Q: What does r2SCAN+rVV10 give for orthorhombic K2SnSeS (Pnma, no. 62)?
A: The magnetic moment per formula unit is 0.00 μB.

Q: What does DFT-r2SCAN give for SmPdCd (P-62m) (remark: 4f moments left out)?
A: The magnetic moment per formula unit is 0.00 μB.

Q: What does r2SCAN+U give for monoclinic iron oxide (Fe11O16) (Cc, no. 9)?
A: The magnetic moment per formula unit is 0.00 μB.

Task: estimate the r2SCAN+U result for NaVF3 (R-3).
Answer: magnetic moment per formula unit 0.00 μB

Task: estimate the DFT-PBEsol result for L12 NiPt3 (Pm-3m) (remark: other calculations of this phase find no net moment).
Answer: magnetic moment per formula unit 0.88 μB

Task: estimate the DFT-r2SCAN result for tetragonal Co-Ru-Al compound Co3RuAl4 (P4/mmm, no. 123).
Answer: magnetic moment per formula unit 0.00 μB

Task: estimate the r2SCAN+rVV10 result for cubic AgGe3Te4 (Pm-3m, no. 221).
Answer: magnetic moment per formula unit 0.00 μB

Task: estimate the DFT (LDA) result for trigonal Ti2MoSbTe6 (P-3m1, no. 164).
Answer: magnetic moment per formula unit 0.00 μB

Q: What does DFT-r2SCAN give for orthorhombic hafnium tungsten oxide (HfWO4) (Cmmm, no. 65) (remark: the magnetic order is undecided)?
A: The magnetic moment per formula unit is 2.00 μB.

Task: estimate the DFT-r2SCAN result for cubic Hf4Ir4Co4ZnIn3 (P-43m, no. 215) (remark: another spin order may be lower).
Answer: magnetic moment per formula unit 3.23 μB

Q: What does DFT-r2SCAN give for tetragonal V-Ir-Zn compound V2Ir3Zn (P4/mmm, no. 123)?
A: The magnetic moment per formula unit is 0.00 μB.

Task: estimate the r2SCAN+rVV10 result for NiAs-type chromium(II) telluride.
Answer: magnetic moment per formula unit 4.0 μB

Q: What does DFT-HSE06 give for trigonal barium niobium molybdenum oxide (Ba7Nb4MoO20) (P3m1, no. 156)?
A: The magnetic moment per formula unit is 0.00 μB.

Task: estimate the r2SCAN+rVV10 result for C28H34Cl4Cu2N4O2 (P1).
Answer: magnetic moment per formula unit 0.00 μB

Task: estimate the r2SCAN+rVV10 result for tetragonal Ru-Rh-Co compound RuRh2Co2 (I4/mmm, no. 139) (remark: another spin order may be lower).
Answer: magnetic moment per formula unit 4.52 μB

Q: What does r2SCAN+rVV10 give for rhombohedral Tl4V2O7 (thallium pyrovanadate) (R-3m, no. 166)?
A: The magnetic moment per formula unit is 0.00 μB.

Task: estimate the DFT-HSE06 result for CoPbF6 (R-3) (remark: other calculations of this phase find no net moment).
Answer: magnetic moment per formula unit 3.00 μB

Task: estimate the DFT-r2SCAN result for cubic cesium sodium ytterbium bromide (Cs2NaYbBr6) (Fm-3m, no. 225).
Answer: magnetic moment per formula unit 0.00 μB

Task: estimate the r2SCAN+rVV10 result for PtGeTe (Pmn21).
Answer: magnetic moment per formula unit 0.00 μB

Q: What does revTPSS give for orthorhombic NiB (nickel monoboride) (Pnma, no. 62)?
A: The magnetic moment per formula unit is 0.00 μB.

Q: What does r2SCANh give for triclinic Lu15UW7SbO48 (P1, no. 1)?
A: The magnetic moment per formula unit is 0.00 μB.

Q: What does mBEEF give for hexagonal WV2S4Se2 (P-6m2, no. 187) (remark: another spin order may be lower)?
A: The magnetic moment per formula unit is 2.04 μB.

Task: estimate the DFT-r2SCAN result for Hf2B3 (Cmcm).
Answer: magnetic moment per formula unit 0.00 μB

Q: What does PW91 give for rhombohedral Co-Cu-Sn compound Co3Cu3Sn2 (R-3m, no. 166) (remark: another spin order may be lower)?
A: The magnetic moment per formula unit is 3.38 μB.